Simulation summary

According to DFT-r2SCAN, Pt9Sc2Sr (space group R-3m) has a unit-cell volume (hexagonal axes) of 646.9 Å³, a number of atoms in the cell of 36 and a volume per atom of 17.97 Å³.
At the PET-MAD-S 1.6 (machine-learned potential) level, Al2GaIn2N5 (space group F222) shows a unit-cell volume of 500.0 Å³ and a number of formula units Z of 4.
At the DFT-HSE06 level, PbCaSO6 (space group P312) shows a unit-cell volume of 111.0 Å³ and a number of atoms in the cell of 9.
At the DFT-r2SCAN level, NpCo2Ge2 (space group I4/mmm) shows a unit-cell volume (Z = 2) of 162.5 Å³.
According to rVV10, MoReTiS3Se3 (space group Cm) has a unit-cell volume of 362.0 Å³ and a number of formula units Z of 2.
At the DFT-r2SCAN level, tantalum diboride (space group R-3m) shows a unit-cell volume (hexagonal axes, Z = 12) of 339.5 Å³.
At the DFT-r2SCAN level, AuAgCu2 (space group Fm-3m) shows a unit-cell volume of 230.7 Å³ and a number of formula units Z of 4.
According to r²SCAN+D4, CuI (space group P-3m1) has a unit-cell volume (Z = 2) of 106.2 Å³.
At the PET-OMat-S (machine-learned potential) level, Ni3CoGe2Si2 (space group Pm) shows a unit-cell volume (Z = 1) of 102.1 Å³ and a volume per atom of 12.76 Å³.
According to r²SCAN+rVV10, Zn23Cd8AgTe32 (space group P-42m) has a unit-cell volume (Z = 1) of 1902 Å³.
At the DFT-r2SCAN level, Rh3CuH2 (space group R-3m) shows a unit-cell volume (hexagonal axes) of 175.0 Å³ and a number of formula units Z of 3.
At the Stillinger-Weber (force field) level, Zn3Cd3S5Se (space group P3m1) shows a unit-cell volume of 271.3 Å³, a number of atoms in the cell of 12 and a volume per atom of 22.61 Å³.
At the DFT-r2SCAN level, Ta2S (space group P4/nmm) shows a unit-cell volume (Z = 2) of 104.3 Å³.
According to DFT-r2SCAN, ZrVCo (space group Imma) has a unit-cell volume of 178.9 Å³ and a number of formula units Z of 4.
According to DFT-HSE06, TmCrO4 (space group I41/amd) has a unit-cell volume of 303.4 Å³ and a number of atoms in the cell of 24.
At the DFT-PBE level, Nd3CoB4 (space group Immm) shows a unit-cell volume (16 atoms) of 268.6 Å³.